Calculated properties

r²SCAN predicts that SrCu₂SeS [Cmcm] has a NN Cu–S separation of 2.32 Å, a NN Cu–Se separation of 2.59 Å and a NN Sr–S separation of 2.90 Å. r²SCAN gives Sc₄IrCu₂Al [R3̄m] a NN Sc–Ir separation of 2.70 Å, a NN Sc–Cu separation of 2.73 Å and a NN Sc–Al separation of 2.88 Å. r²SCAN predicts that Zr₃Ru₂RhGa₃ [P6̄2m] has a NN Rh–Ga separation of 2.56 Å, a NN Ru–Ga separation of 2.68 Å and a NN Zr–Ru separation of 2.77 Å. r²SCAN gives Ti₄ZnInC₂ [P6̄m2] a NN Ti–C separation of 2.11 Å, a NN Ti–Zn separation of 2.87 Å and a NN Ti–In separation of 3.02 Å. r²SCAN gives Pd₃Au₂Bi₂ [C2/m] a NN Pd–Bi separation of 2.76 Å and a NN Pd–Au separation of 2.84 Å. r2SCAN+rVV10 gives In₂GaAs₃ [I4̄m2] a NN Ga–As separation of 2.49 Å and a NN In–As separation of 2.61 Å. r2SCAN+rVV10 gives V₃MoS₈ [Cm] a NN V–S separation of 2.34 Å and a NN Mo–S separation of 2.39 Å. r2SCAN+rVV10 gives HgBr [I4/mmm] a d_NN(Hg–Hg) of 2.58 Å and a NN Hg–Br separation of 2.59 Å. r2SCAN+rVV10 predicts that Cs₂ThBr₆ [P3̄m1] has a NN Th–Br separation of 2.83 Å and a NN Cs–Br separation of 3.82 Å. r2SCAN+rVV10 gives K₂MgSnBr₆ [P2₁/c] a NN Mg–Br separation of 2.67 Å, a NN Sn–Br separation of 2.95 Å and a NN K–Br separation of 3.24 Å. r²SCAN predicts that CaYPd₄Al₂ [P6̄m2] has a NN Pd–Al separation of 2.58 Å, a NN Y–Pd separation of 2.95 Å and a NN Ca–Pd separation of 3.05 Å. r²SCAN predicts that Nb₃Si(PO₄)₆ [R3] has a NN P–O separation of 1.51 Å, a NN Si–O separation of 1.76 Å and a NN Nb–O separation of 1.94 Å. r²SCAN predicts that Pd₈GeTe₂ [C2/m] has a NN Pd–Ge separation of 2.54 Å and a NN Pd–Te separation of 2.64 Å. r²SCAN gives Zr₂Pt₃CuSi₄ [P4̄m2] a NN Pt–Si separation of 2.37 Å, a NN Cu–Si separation of 2.42 Å and a NN Zr–Si separation of 2.88 Å. r2SCAN+rVV10 predicts that Hg₃TeCl₄ [Pbca] has a NN Hg–Cl separation of 2.39 Å and a NN Hg–Te separation of 2.66 Å. r²SCAN gives bixbyite La₂O₃ a NN La–O separation of 2.42 Å. r²SCAN gives BaPdGa [C2/m] a NN Pd–Ga separation of 2.48 Å and a NN Ba–Pd separation of 3.15 Å. r²SCAN predicts that Pt3Cu2Zn [P-3m1] has a NN Pt–Cu separation of 2.58 Å and a NN Pt–Zn separation of 2.60 Å. r2SCAN+rVV10 gives C₂₂H₁₈Cu₄I₄N₄S₂ [P1̄] a NN Cu–I separation of 2.61 Å. r²SCAN gives Zr6PtZn [I4/mmm] a NN Zr–Pt separation of 2.91 Å, a NN Zr–Zn separation of 2.91 Å and a d_NN(Zr–Zr) of 3.18 Å. r²SCAN gives TiNi₃Al₂ [P4/mmm] a NN Ni–Al separation of 2.45 Å and a NN Ti–Ni separation of 2.64 Å. r2SCAN+rVV10 gives Ba₆PtSb₂ [P6̄2m] a NN Ba–Pt separation of 3.30 Å and a NN Ba–Sb separation of 3.51 Å. r2SCAN+rVV10 predicts that InTe [R3̄m] has a d_NN(In–In) of 2.78 Å and a NN In–Te separation of 2.85 Å. r²SCAN gives Rh₃Ge₂ [P3̄m1] a NN Rh–Ge separation of 2.43 Å.